{"formula": "CoSnS2O8", "sg": "P-1", "xc": "r2SCAN+U", "E_above_hull [meV atom⁻¹]": 49, "ρ [g/cm³]": 3.92, "formation energy E_f calculated with spin–orbit coupling (SOC) [eV/atom]": -1.528}
{"formula": "YbBi2O4Br", "sg": "P4/mmm", "xc": "r2SCAN", "E_above_hull [meV atom⁻¹]": 0.0, "atomization energy per atom [eV/atom]": 4.45, "ρ [g/cm³]": 8.89, "formation energy E_f calculated with spin–orbit coupling (SOC) [eV/atom]": -1.942}
{"formula": "ZrSm2Cs2S6", "sg": "C2/m", "xc": "r2SCAN+rVV10", "remark": "4f levels left out", "E_above_hull [meV atom⁻¹]": 17, "ρ [g/cm³]": 4.20}
{"formula": "K2GaP2", "sg": "P21/c", "xc": "r2SCAN+rVV10", "E_above_hull [meV atom⁻¹]": 0.0, "atomization energy per atom [eV/atom]": 2.98, "ρ [g/cm³]": 2.45}
{"formula": "PdMgY2O6", "sg": "R-3", "xc": "r2SCAN", "E_above_hull [meV atom⁻¹]": 79, "atomization energy per atom [eV/atom]": 5.77, "ρ [g/cm³]": 5.84}
{"formula": "Si5O(PO4)6 (silicon oxide phosphate)", "sg": "R-3", "xc": "r2SCAN", "E_above_hull [meV atom⁻¹]": 0.0, "atomization energy per atom [eV/atom]": 5.79, "ρ [g/cm³]": 2.79}
{"formula": "CeNiBeSi2", "sg": "I-4m2", "xc": "r2SCAN", "E_above_hull [meV atom⁻¹]": 18, "atomization energy per atom [eV/atom]": 5.02, "ρ [g/cm³]": 5.75}
{"formula": "Sn2TlNaF6", "sg": "R3", "xc": "r2SCAN+rVV10", "E_above_hull [meV atom⁻¹]": 48, "atomization energy per atom [eV/atom]": 4.00, "ρ [g/cm³]": 5.04, "formation energy E_f calculated with spin–orbit coupling (SOC) [eV/atom]": -2.401}
{"formula": "Ba6AsP2S", "sg": "P21/c", "xc": "r2SCAN+rVV10", "E_above_hull [meV atom⁻¹]": 126, "atomization energy per atom [eV/atom]": 4.02, "ρ [g/cm³]": 4.31}
{"formula": "NpTm3K3S8", "sg": "R-3m", "xc": "r2SCAN+rVV10", "remark": "4f levels left out", "E_above_hull [meV atom⁻¹]": 11, "ρ [g/cm³]": 4.68, "non-4f contribution to the total magnetic moment [μB per formula unit]": 0.00}
{"formula": "KMg3PdAs3O12", "sg": "C2/c", "xc": "r2SCAN", "E_above_hull [meV atom⁻¹]": 0.0, "atomization energy per atom [eV/atom]": 4.59, "ρ [g/cm³]": 4.32}
{"formula": "SnAg2TlBr8", "sg": "P-1", "xc": "r2SCAN+rVV10", "E_above_hull [meV atom⁻¹]": 57, "atomization energy per atom [eV/atom]": 2.60, "ρ [g/cm³]": 5.52, "formation energy E_f calculated with spin–orbit coupling (SOC) [eV/atom]": -0.577}
{"formula": "Tl4PbBr6", "sg": "R-3c", "xc": "r2SCAN+rVV10", "E_above_hull [meV atom⁻¹]": 29, "atomization energy per atom [eV/atom]": 2.91, "ρ [g/cm³]": 6.63, "formation energy E_f calculated with spin–orbit coupling (SOC) [eV/atom]": -0.875}
{"formula": "CaTl2K3O6", "sg": "C2/m", "xc": "r2SCAN", "E_above_hull [meV atom⁻¹]": 64, "atomization energy per atom [eV/atom]": 3.61, "ρ [g/cm³]": 5.79, "formation energy E_f calculated with spin–orbit coupling (SOC) [eV/atom]": -1.444}
{"formula": "MoFe2Ba3O9", "sg": "P-3m1", "xc": "r2SCAN+U", "E_above_hull [meV atom⁻¹]": 0.0, "ρ [g/cm³]": 6.41}
{"formula": "C12H9Cl4NO2", "sg": "P-1", "xc": "r2SCAN+rVV10", "E_above_hull [meV atom⁻¹]": 252, "atomization energy per atom [eV/atom]": 4.85, "ρ [g/cm³]": 1.78}
{"formula": "PuLaRbBr6", "sg": "P-31c", "xc": "r2SCAN+U", "E_above_hull [meV atom⁻¹]": 25, "ρ [g/cm³]": 4.14}
{"formula": "HgK3Rb3Br8", "sg": "R-3m", "xc": "r2SCAN+rVV10", "E_above_hull [meV atom⁻¹]": 35, "atomization energy per atom [eV/atom]": 2.87, "ρ [g/cm³]": 3.47, "formation energy E_f calculated with spin–orbit coupling (SOC) [eV/atom]": -1.671}
{"formula": "HgAgNa2F8", "sg": "P-1", "xc": "r2SCAN", "E_above_hull [meV atom⁻¹]": 17, "atomization energy per atom [eV/atom]": 2.92, "ρ [g/cm³]": 5.11, "formation energy E_f calculated with spin–orbit coupling (SOC) [eV/atom]": -1.887}
{"formula": "C17H12Cl2N2O2S2", "sg": "P-1", "xc": "r2SCAN+rVV10", "E_above_hull [meV atom⁻¹]": 325, "atomization energy per atom [eV/atom]": 5.03, "ρ [g/cm³]": 1.65}
{"formula": "RuSrTeO6", "sg": "P312", "xc": "r2SCAN", "E_above_hull [meV atom⁻¹]": 0.0, "atomization energy per atom [eV/atom]": 4.76, "ρ [g/cm³]": 5.37, "formation energy E_f calculated with spin–orbit coupling (SOC) [eV/atom]": -1.703}
{"formula": "ZrCe2Se5", "sg": "Pnma", "xc": "r2SCAN", "E_above_hull [meV atom⁻¹]": 0.0, "atomization energy per atom [eV/atom]": 5.29, "ρ [g/cm³]": 6.40}
{"formula": "PuMg2K3Cl9", "sg": "C2/m", "xc": "r2SCAN+rVV10", "E_above_hull [meV atom⁻¹]": 80, "atomization energy per atom [eV/atom]": 3.68, "ρ [g/cm³]": 2.95, "formation energy E_f calculated with spin–orbit coupling (SOC) [eV/atom]": -2.199}
{"formula": "MnSrF4", "sg": "Cmcm", "xc": "r2SCAN+U", "E_above_hull [meV atom⁻¹]": 87, "ρ [g/cm³]": 3.87}
{"formula": "K2Dy2PaS6", "sg": "C2/m", "xc": "r2SCAN+rVV10", "remark": "4f levels left out", "E_above_hull [meV atom⁻¹]": 26, "ρ [g/cm³]": 4.45, "non-4f contribution to the total magnetic moment [μB per formula unit]": 1, "formation energy E_f calculated with spin–orbit coupling (SOC) [eV/atom]": -2.092}
{"formula": "HfSrGe2O7", "sg": "C2", "xc": "r2SCAN", "E_above_hull [meV atom⁻¹]": 10, "atomization energy per atom [eV/atom]": 5.94, "ρ [g/cm³]": 5.73, "formation energy E_f calculated with spin–orbit coupling (SOC) [eV/atom]": -2.680}
{"formula": "BaRuB2O6", "sg": "R-3", "xc": "r2SCAN", "E_above_hull [meV atom⁻¹]": 71, "atomization energy per atom [eV/atom]": 6.09, "ρ [g/cm³]": 4.77}
{"formula": "ZnAgPS4", "sg": "Pna2_1", "xc": "r2SCAN", "E_above_hull [meV atom⁻¹]": 0.0, "atomization energy per atom [eV/atom]": 3.26, "ρ [g/cm³]": 3.77, "expt.": "density = 3.829 g/cm³ (orthorhombic, calculated from X-ray cell)"}
{"formula": "CuMn2Cl6", "sg": "C2/m", "xc": "r2SCAN+U+rVV10", "E_above_hull [meV atom⁻¹]": 44, "ρ [g/cm³]": 3.21}
{"formula": "RuPuSrO6", "sg": "P-31c", "xc": "r2SCAN", "E_above_hull [meV atom⁻¹]": 70, "atomization energy per atom [eV/atom]": 5.52, "ρ [g/cm³]": 6.48, "formation energy E_f calculated with spin–orbit coupling (SOC) [eV/atom]": -2.406}
{"formula": "C13H17NO3", "sg": "Cc", "xc": "r2SCAN+rVV10", "E_above_hull [meV atom⁻¹]": 148, "atomization energy per atom [eV/atom]": 4.76, "ρ [g/cm³]": 1.31}
{"formula": "LiSrCuO2", "sg": "P2/c", "xc": "r2SCAN", "E_above_hull [meV atom⁻¹]": 92, "atomization energy per atom [eV/atom]": 4.48, "ρ [g/cm³]": 4.74}